Calculated properties

SrPbI4 (P2/m) was studied in r2SCAN+rVV10, where its Vzz at the Sr nucleus equals 0.74 ×10²¹ V/m², its EFG asymmetry (Sr) equals 0.53, its size of the Sr NMR quadrupolar coupling CQ equals 5.49 MHz, its highest zero-field quadrupole resonance frequency of the Sr nuclei equals 0.894 MHz, its Vzz at the Pb nucleus equals 1.89 ×10²¹ V/m² and its EFG asymmetry (Pb) equals 0.66. Within r2SCAN, MgPd5Pt6 (Immm) is found to have an unscreened plasma frequency of 4.39 eV, a √⟨v_F²⟩ of 2.75 ×10⁵ m/s, a product of electrical resistivity ρ and carrier mean free path λ of 8.65 ×10⁻¹⁶ Ω m², a lowest free-carrier plasma energy of 4.10 eV, a largest principal value of ωp of 4.70 eV and a resistivity × MFP along the best axis of 7.57 ×10⁻¹⁶ Ω m².